tetragonal MgAg5In2 in I4/mmm / DFT (r2SCAN) / unscreened Drude plasma energy: 7.82 eV / smallest principal value of unscreened ħω_p: 7.68 eV / lowest plasmon excitation energy: 8.56 eV / plasmonic figure of merit −ε′/ε″ at 633 nm: 2.3 / solar absorptance of an opaque sample: 19 % / visible transmittance T_vis at a film thickness of 10 nm: 34 %